Calculated properties

FeIClF (P4_2mc, tetragonal) by r2SCAN+rVV10 -> ρ_calc 4.30 g cm⁻³, cohesive energy E_c 3.47 eV/atom
LaCoGe (P4/nmm, tetragonal) by PBEsol -> ρ_calc 7.55 g cm⁻³, DOS at E_F 0.46 per eV per atom
Gd2Mo2C3 (C2/m, monoclinic) by r²SCAN -> ρ_calc 8.51 g cm⁻³, E_hull (compound itself excluded from the hull) -48 meV/atom, cohesive energy E_c 6.40 eV/atom, DOS at E_F 0.24 per eV per atom
OsSbP (P2_1/c, monoclinic) by r²SCAN -> ρ_calc 10.52 g cm⁻³, E_hull (compound itself excluded from the hull) 78 meV/atom, cohesive energy E_c 4.91 eV/atom